Computed values

## Ca2Cr2O5 (Ima2)
r²SCAN+U results
distance between the nearest chromium and oxygen atoms: 1.87 Å
distance between the nearest calcium and oxygen atoms: 2.37 Å

## (V₀.₆₂₅In₀.₃₇₅)₂O₃ (C2/c, no. 15), random solid solution
HSE06 results
computed E_g: 2.5 eV